Calculated properties

## Sr2ZnP2 (Ibam), Zn vacancy, in the growth that favours it most
r2SCAN+rVV10 with HSE06 band edges results
defect formation energy of the +2 charge state for EF at the valence band edge: 1.91 eV
defect formation energy of the 0 charge state for EF at the valence band edge: 1.71 eV
defect formation energy of the -1 charge state for EF at the valence band edge: 1.74 eV
defect formation energy of the -2 charge state for EF at the valence band edge: 1.83 eV

## Mo2O11P2 (Pnma, #62), N(O) center, 4c site (0.41, 0.25, 0.86), most favorable growth conditions for this defect
r2SCAN with HSE06 band edges results
defect formation energy of the +1 charge state for EF at the valence band edge: 4.00 eV
defect formation energy of the 0 charge state for EF at the valence band edge: 4.41 eV
defect formation energy of the -1 charge state for EF at the valence band edge: 6.62 eV

## Y7LaO12 (C2/c, #15), Ni(Y) center, Wyckoff position 8f (0.22, 0.25, 0.72), at the chemical potential limit most favorable to the defect
r2SCAN with HSE06 band edges results
remark: further charges may be stable
defect formation energy of the 0 charge state for EF at the valence band edge: 2.64 eV
defect formation energy of the -1 charge state for EF at the valence band edge: 4.54 eV
defect formation energy of the -2 charge state for EF at the valence band edge: 8.61 eV

## stannite-type copper cadmium tin selenide, N(Se) center, in the growth limit that most favours this defect
r2SCAN with HSE06 band edges results
defect formation energy of the 0 charge state for EF at the valence band edge: 3.30 eV
defect formation energy of the -1 charge state for EF at the valence band edge: 3.33 eV

## GaMg2CuS4 (I-42m, #121), V(Cu) center, in the growth limit that most favours this defect
r2SCAN with HSE06 band edges results
remark: further charges may be stable
defect formation energy of the 0 charge state for EF at the valence band edge: 0.87 eV
defect formation energy of the -1 charge state for EF at the valence band edge: 1.42 eV

## ordered Ga0.25Al0.75N (Pmn2_1, #31), N(i) center, in the growth limit that most favours this defect
r2SCAN with HSE06 band edges results
remark: further charges may be stable
defect formation energy of the -3 charge state for EF at the valence band edge: 18.84 eV

## aragonite calcium carbonate, S(O) center, 4c site (0.1, 0.25, 0.58), most favorable growth conditions for this defect
r2SCAN with HSE06 band edges results
remark: further charges may be stable
defect formation energy of the 0 charge state for EF at the valence band edge: 1.40 eV

## cubic yttrium sesquioxide, Mn(i) center, in the growth limit that most favours this defect
r2SCAN with HSE06 band edges results
defect formation energy of the -1 charge state for EF at the valence band edge: 9.59 eV
defect formation energy of the -2 charge state for EF at the valence band edge: 15.27 eV
defect formation energy of the -3 charge state for EF at the valence band edge: 20.91 eV

## moganite (silicon(IV) oxide) (C2/c, #15), C(O) center, Wyckoff position 8f (0.21, 0.43, 0.69), at the chemical potential limit most favorable to the defect
r2SCAN with HSE06 band edges results
remark: further charges may be stable
defect formation energy of the -2 charge state for EF at the valence band edge: 14.33 eV

## MgBaAsF (P4/nmm, #129), K(Ba) center, in the growth limit that most favours this defect
r2SCAN with HSE06 band edges results
defect formation energy of the 0 charge state for EF at the valence band edge: 1.55 eV
defect formation energy of the -1 charge state for EF at the valence band edge: 1.63 eV

## Ga2SrGe2O8 (P2_1/c, #14), V(Ga) center, Wyckoff site 4e at 0.43, 0.08, 0.73, growth conditions giving the lowest defect formation energy
r2SCAN with HSE06 band edges results
remark: further charges may be stable
defect formation energy of the +3 charge state for EF at the valence band edge: 2.66 eV
defect formation energy of the +2 charge state for EF at the valence band edge: 2.54 eV
defect formation energy of the +1 charge state for EF at the valence band edge: 3.71 eV
defect formation energy of the 0 charge state for EF at the valence band edge: 5.78 eV
defect formation energy of the -1 charge state for EF at the valence band edge: 7.94 eV
defect formation energy of the -2 charge state for EF at the valence band edge: 11.11 eV

## In3BiS4 (Cc, #9), V(S) center, at (0.37, 0.22, 0.07) on Wyckoff site 4a, growth optimized to form this defect
r2SCAN+rVV10 with HSE06 band edges results
remark: further charges may be stable
defect formation energy of the +2 charge state for EF at the valence band edge: -1.29 eV
defect formation energy of the 0 charge state for EF at the valence band edge: 0.50 eV

## 2H-moly disulfide (P6_3/mmc, #194), Ni(i) center, in the growth limit that most favours this defect
r2SCAN+rVV10 with HSE06 band edges results
remark: further charges may be stable
defect formation energy of the +2 charge state for EF at the valence band edge: 0.58 eV
defect formation energy of the +1 charge state for EF at the valence band edge: 0.17 eV
defect formation energy of the 0 charge state for EF at the valence band edge: 0.34 eV

## chalcopyrite silver aluminium diselenide, V(Ag) center, in the growth limit that most favours this defect
r2SCAN with HSE06 band edges results
defect formation energy of the 0 charge state for EF at the valence band edge: 0.94 eV
defect formation energy of the -1 charge state for EF at the valence band edge: 1.06 eV

## Al2Ge2O7 (C2/c), Ge on Al's site, in the growth that favours it most
r2SCAN with HSE06 band edges results
defect formation energy of the +1 charge state for EF at the valence band edge: -2.65 eV
defect formation energy of the -1 charge state for EF at the valence band edge: 6.16 eV

## Ca2Sn (Pnma), Sb on Sn's site, in the growth that favours it most
r2SCAN with HSE06 band edges results
remark: further charges may be stable
defect formation energy of the +1 charge state for EF at the valence band edge: -0.11 eV
defect formation energy of the 0 charge state for EF at the valence band edge: 0.28 eV

## ordered CuIn0.5Al0.5Te2 (I-42m, #121), Mg(Cu) center, in the growth limit that most favours this defect
r2SCAN+rVV10 with HSE06 band edges results
remark: further charges may be stable
defect formation energy of the +1 charge state for EF at the valence band edge: -0.10 eV
defect formation energy of the 0 charge state for EF at the valence band edge: 1.07 eV

## GST-124 (GeSb2Te4) (R3m, #160), Te(i) center, in the growth limit that most favours this defect
r2SCAN+rVV10 with HSE06 band edges results
defect formation energy of the +2 charge state for EF at the valence band edge: 2.66 eV
defect formation energy of the +1 charge state for EF at the valence band edge: 2.60 eV
defect formation energy of the 0 charge state for EF at the valence band edge: 2.55 eV
defect formation energy of the -2 charge state for EF at the valence band edge: 4.20 eV

## ZnInGaO4 (R3m), Sb on Zn's site, in the growth that favours it most
r2SCAN with HSE06 band edges results
remark: further charges may be stable
defect formation energy of the +3 charge state for EF at the valence band edge: -5.56 eV
defect formation energy of the +2 charge state for EF at the valence band edge: -3.34 eV
defect formation energy of the +1 charge state for EF at the valence band edge: -1.14 eV

## Sn2CdCaSe4 (P2/m, #10), Sb(Sn) center, at (0.5, 0, 0.5), Wyckoff 1g, synthesis conditions most conducive to this defect
r2SCAN+rVV10 with HSE06 band edges results
defect formation energy of the +1 charge state for EF at the valence band edge: 0.10 eV
defect formation energy of the 0 charge state for EF at the valence band edge: 0.37 eV

## InSiTe3 (P-31m, #162), I(Te) center, in the growth limit that most favours this defect
r2SCAN+rVV10 with HSE06 band edges results
remark: further charges may be stable
defect formation energy of the +1 charge state for EF at the valence band edge: 0.20 eV
defect formation energy of the 0 charge state for EF at the valence band edge: 1.14 eV

## Ru3Ti2As2 (R3m, #160), N(As) center, at (0, 0, 0.25) on Wyckoff site 3a, growth optimized to form this defect
r2SCAN with HSE06 band edges results
remark: further charges may be stable
defect formation energy of the -2 charge state for EF at the valence band edge: 4.99 eV
defect formation energy of the -4 charge state for EF at the valence band edge: 6.05 eV

## terbium orthotantalate (TbTaO4) (C2/c, #15), H(i) center, in the growth limit that most favours this defect
r2SCAN with HSE06 band edges results
defect formation energy of the +1 charge state for EF at the valence band edge: -1.99 eV
defect formation energy of the -1 charge state for EF at the valence band edge: 6.07 eV

## Lu5GaS9 (P-1), Ga vacancy, in the growth that favours it most
r2SCAN with HSE06 band edges results
remark: further charges may be stable
defect formation energy of the -3 charge state for EF at the valence band edge: 7.41 eV

## GeAsS (Pnna, #52), Cl(S) center, in the growth limit that most favours this defect
r2SCAN+rVV10 with HSE06 band edges results
remark: further charges may be stable
defect formation energy of the +1 charge state for EF at the valence band edge: -0.29 eV
defect formation energy of the 0 charge state for EF at the valence band edge: 1.35 eV
defect formation energy of the -1 charge state for EF at the valence band edge: 2.97 eV

## NaBr·2H2O (P21/c), interstitial Br, in the growth that favours it most
r2SCAN+rVV10 with HSE06 band edges results
defect formation energy of the +1 charge state for EF at the valence band edge: 0.55 eV
defect formation energy of the 0 charge state for EF at the valence band edge: 2.37 eV
defect formation energy of the -1 charge state for EF at the valence band edge: 4.47 eV

## Sr3BN3 (P4/mmm), Li on Sr's site, site 2h at 0.5 0.5 0.29, in the growth that favours it most
r2SCAN with HSE06 band edges results
remark: further charges may be stable
defect formation energy of the 0 charge state for EF at the valence band edge: 1.52 eV
defect formation energy of the -1 charge state for EF at the valence band edge: 1.70 eV

## ZnTiB2O6 (P2_1/c, #14), V(Ti) center, in the growth limit that most favours this defect
r2SCAN with HSE06 band edges results
defect formation energy of the -3 charge state for EF at the valence band edge: 13.12 eV
defect formation energy of the -4 charge state for EF at the valence band edge: 15.38 eV

## BiSb7Te12 (C2/m, #12), V(Bi) center, in the growth limit that most favours this defect
r2SCAN+rVV10 with HSE06 band edges results
defect formation energy of the +1 charge state for EF at the valence band edge: 1.05 eV
defect formation energy of the 0 charge state for EF at the valence band edge: 0.55 eV
defect formation energy of the -1 charge state for EF at the valence band edge: 0.55 eV
defect formation energy of the -2 charge state for EF at the valence band edge: 0.55 eV
defect formation energy of the -3 charge state for EF at the valence band edge: 0.56 eV

## CdAg2GeTe2Se2 (C2, #5), V(Ag) center, in the growth limit that most favours this defect
r2SCAN+rVV10 with HSE06 band edges results
defect formation energy of the 0 charge state for EF at the valence band edge: 0.52 eV
defect formation energy of the -1 charge state for EF at the valence band edge: 0.58 eV

## ordered AgIn0.5Al0.5O2 (P-3m1, #164), V(Al) center, in equilibrium with the host's decomposition products
r2SCAN with HSE06 band edges results
remark: further charges may be stable
defect formation energy of the +1 charge state for EF at the valence band edge: 4.48 eV
defect formation energy of the -1 charge state for EF at the valence band edge: 5.29 eV
defect formation energy of the -2 charge state for EF at the valence band edge: 5.71 eV
defect formation energy of the -3 charge state for EF at the valence band edge: 7.11 eV

## GaCd2AgSe4 (I-42m, #121), V(Ga) center, in the growth limit that most favours this defect
r2SCAN+rVV10 with HSE06 band edges results
remark: further charges may be stable
defect formation energy of the -3 charge state for EF at the valence band edge: 5.35 eV